At the r²SCAN level, ScMg2Cu (space group Cmcm, #63) shows a wavelength (dip in reflectance) of 390 nm and a reflectance (dip in reflectance) of 36 %.